Computed values

Task: estimate the r2SCAN meta-GGA result for Fe2MgAsN (Cmcm, no. 63).
Answer: net magnetic moment μ 0.00 μB/atom

Q: What does r2SCAN+U+rVV10 give for MoFeCl6 (R3, no. 146)?
A: The net magnetic moment μ is 0.25 μB/atom.

Q: What does r2SCAN meta-GGA give for Ca2HIO6 (P1, no. 1)?
A: The net magnetic moment μ is 0.00 μB/atom.

Task: estimate the rev-vdW-DF2 result for ellisite (Tl3AsS3) (R3m).
Answer: net magnetic moment μ 0.00 μB/atom

Q: What does r2SCAN+rVV10 give for Sr2Ca3In2N3 (Cmmm) (remark: the magnetic order is undecided)?
A: The net magnetic moment μ is 0.00 μB/atom.

Task: estimate the r2SCAN+rVV10 result for Sr2PtGaGe2 (P-6m2).
Answer: net magnetic moment μ 0.00 μB/atom

Q: What does DFT (PBE) give for PdLa (Fm-3m, no. 225)?
A: The net magnetic moment μ is 0.00 μB/atom.

Task: estimate the r2SCAN+rVV10 result for Rb2SbCl5 (I4mm, no. 107).
Answer: net magnetic moment μ 0.00 μB/atom

Task: estimate the r2SCAN+rVV10 result for Ba2Pd (Fm-3m).
Answer: net magnetic moment μ 0.00 μB/atom

Q: What does r2SCAN meta-GGA give for MgAsS3 (C2/m, no. 12)?
A: The net magnetic moment μ is 0.00 μB/atom.

Task: estimate the r2SCAN+rVV10 result for Al2MgAs2 (R-3m, no. 166).
Answer: net magnetic moment μ 0.00 μB/atom

Task: estimate the r2SCAN meta-GGA result for Ga2PdY (Cmcm, no. 63).
Answer: net magnetic moment μ 0.00 μB/atom

Q: What does r2SCAN meta-GGA give for InPtAc (P-62m, no. 189)?
A: The net magnetic moment μ is 0.00 μB/atom.

Task: estimate the PBE0 result for BaCa(CO3)2 (P321).
Answer: net magnetic moment μ 0.00 μB/atom

Q: What does optB86b-vdW give for ThCl (R-3m, no. 166)?
A: The net magnetic moment μ is 0.00 μB/atom.

Task: estimate the r2SCAN+rVV10 result for Ta2OsS2 (I4/mmm, no. 139).
Answer: net magnetic moment μ 0.00 μB/atom

Task: estimate the r2SCAN meta-GGA result for KTlC4N4 (Cmmm, no. 65).
Answer: net magnetic moment μ 0.00 μB/atom

Q: What does r2SCAN+D4 give for SbSCl (P4/nmm)?
A: The net magnetic moment μ is 0.00 μB/atom.

Task: estimate the DFT (PBE) result for Sc2NiPd (Fm-3m).
Answer: net magnetic moment μ 0.00 μB/atom

Task: estimate the r2SCAN+rVV10 result for CaHBO3 (P21).
Answer: net magnetic moment μ 0.00 μB/atom

Q: What does r2SCAN meta-GGA give for AgCsBr2 (Cmcm, no. 63)?
A: The net magnetic moment μ is 0.00 μB/atom.

Task: estimate the r2SCAN meta-GGA result for HfZr3Ni2 (Fmm2).
Answer: net magnetic moment μ 0.00 μB/atom

Q: What does r2SCAN+rVV10 give for SiB3N3H4 (C2, no. 5)?
A: The net magnetic moment μ is 0.00 μB/atom.

Q: What does r2SCAN+rVV10 give for Bi2Au2Ba (P4/nmm, no. 129)?
A: The net magnetic moment μ is 0.00 μB/atom.